* NbMo (#221): LDA average linear CTE at 300 K 5.233 10⁻⁶/K, Grüneisen constant γ at 300 K 1.567, constant-pressure heat capacity (Cp) at 300 K 47.42 J/(mol K), S_298.15 57.36 J/(mol K)
* Rh (Fm-3m), at 15 GPa: PBEsol average linear CTE at 300 K 5.856 10⁻⁶/K, Grüneisen constant γ at 300 K 2.132, constant-pressure heat capacity (Cp) at 300 K 24.15 J/(mol K), S_298.15 28.40 J/(mol K) [experiment: Rh (Fm-3m) at ambient pressure: linear thermal expansion coefficient = 8.5 10⁻⁶/K (electrodeposit); Rh (close-packed, Fm-3m) at ambient pressure: Grüneisen parameter = 2.3; Rh (fcc, Fm-3m) at ambient pressure: heat capacity = 5.98 cal/(mol K) (298 K), standard entropy = 31.6 J/(mol K) (298 K)]
* InBr (Cmcm): PBEsol lowest zone-center optical phonon frequency (negative if imaginary) 24.10 cm⁻¹, average linear CTE at 300 K 41.84 10⁻⁶/K, Grüneisen constant γ at 300 K 2.067, constant-pressure heat capacity (Cp) at 300 K 53.28 J/(mol K), S_298.15 112.28 J/(mol K) [experiment: heat capacity = 51 J/(mol K) (298 K), standard entropy = 113 J/(mol K) (298 K)]
* BaPtP (P-6m2): PBEsol, harmonic, at constant volume constant-volume heat capacity at 298 K (PBEsol, harmonic approximation) 71.4 J/(mol K)